Simulation summary

We ran r²SCAN on Cu3InSn4Sr2 (space group P-4m2, no. 115) and found that its second-order elastic constant C11 is 90.7 GPa, its second-order elastic constant C12 is 36.1 GPa, its second-order elastic constant C13 is 48.0 GPa, its second-order elastic constant C33 is 102 GPa, its second-order elastic constant C44 is 24.5 GPa and its second-order elastic constant C66 is 32.1 GPa.
We ran r²SCAN on Ga4La2Pd3Zn (space group P-4m2, no. 115) and found that its second-order elastic constant C11 is 147 GPa, its second-order elastic constant C12 is 61.8 GPa, its second-order elastic constant C13 is 91.4 GPa, its second-order elastic constant C33 is 122 GPa, its second-order elastic constant C44 is 29.5 GPa and its second-order elastic constant C66 is 6.1 GPa.
When InNi4Y4 (space group C2/m, no. 12) is calculated with r²SCAN, the second-order elastic constant C11 is 101 GPa, the second-order elastic constant C12 is 80.1 GPa, the second-order elastic constant C13 is 66.5 GPa, the second-order elastic constant C22 is 105 GPa, the second-order elastic constant C23 is 87.5 GPa and the second-order elastic constant C33 is 96.4 GPa.
We ran r2SCAN+rVV10 on C2H3K2O5P (space group P21/c) and found that its second-order elastic constant C44 is 15.3 GPa, its second-order elastic constant C55 is 13.1 GPa, its second-order elastic constant C66 is 12.9 GPa, its second-order elastic constant C15 is -3.9 GPa, its second-order elastic constant C25 is 2.4 GPa and its second-order elastic constant C35 is -3.8 GPa.
When Ag2AuTe5 (space group C2/m, no. 12) is calculated with r2SCAN+rVV10, the second-order elastic constant C11 is 115 GPa, the second-order elastic constant C12 is 36.4 GPa, the second-order elastic constant C13 is 34.9 GPa, the second-order elastic constant C22 is 114 GPa, the second-order elastic constant C23 is 32.5 GPa and the second-order elastic constant C33 is 120 GPa.
When FeMnNb4O12 (space group P2_1, no. 4) is calculated with r2SCAN+U, the second-order elastic constant C46 is -7.2 GPa.
When La3Ni3Si7 (space group Amm2, no. 38) is calculated with r²SCAN, the second-order elastic constant C11 is 189 GPa, the second-order elastic constant C12 is 63.4 GPa, the second-order elastic constant C13 is 75.6 GPa, the second-order elastic constant C22 is 213 GPa, the second-order elastic constant C23 is 74.9 GPa and the second-order elastic constant C33 is 207 GPa.
We ran r²SCAN on La2HfO5 (space group Pnma) and found that its second-order elastic constant C11 is 171 GPa, its second-order elastic constant C12 is 82.7 GPa, its second-order elastic constant C13 is 89.4 GPa, its second-order elastic constant C22 is 223 GPa, its second-order elastic constant C23 is 97.9 GPa and its second-order elastic constant C33 is 180 GPa.
We ran r²SCAN on AlGd (space group Pbcm, no. 57) and found that its second-order elastic constant C11 is 132 GPa, its second-order elastic constant C12 is 36.2 GPa, its second-order elastic constant C13 is 28.7 GPa, its second-order elastic constant C22 is 131 GPa, its second-order elastic constant C23 is 30.5 GPa and its second-order elastic constant C33 is 112 GPa.
When IrNiTe4 (space group P2/m, no. 10) is calculated with r2SCAN+rVV10, the second-order elastic constant C11 is 61.1 GPa, the second-order elastic constant C12 is 24.5 GPa, the second-order elastic constant C13 is 36.9 GPa, the second-order elastic constant C22 is 150 GPa, the second-order elastic constant C23 is 49.6 GPa and the second-order elastic constant C33 is 146 GPa.
We ran r²SCAN on ordered Sr0.5Ca0.5O2 (space group C2, no. 5) and found that its second-order elastic constant C44 is 47.6 GPa, its second-order elastic constant C55 is 49.0 GPa, its second-order elastic constant C66 is 33.1 GPa, its second-order elastic constant C15 is 3.4 GPa, its second-order elastic constant C25 is -13.0 GPa and its second-order elastic constant C35 is -4.1 GPa.
When Ho3LaS6 (space group P2_1/m, no. 11) is calculated with r²SCAN, the second-order elastic constant C44 is 40.0 GPa, the second-order elastic constant C55 is 36.6 GPa, the second-order elastic constant C66 is 27.8 GPa, the second-order elastic constant C15 is 0.0 GPa, the second-order elastic constant C25 is -0.8 GPa and the second-order elastic constant C35 is -10.4 GPa.